r2SCAN predicts that a Fe interstitial defect in ZnBeGe2N4 (I-4, #82) has a ΔV on adding one Fe atom of 18.0 Å³ and a change in total magnetic moment of the cell on adding one Fe atom of 2 μB.